Computed values

With RPBE, we obtain for the CuCo2PdTe6 (0001) surface (#162) a ΔE_CH3* (RPBE) of 0.87 eV.